β-calcium metasilicate [P-1]; r²SCAN; Frohlich mass (hole): 9.3 m₀; me* (Fröhlich model): 0.50 m₀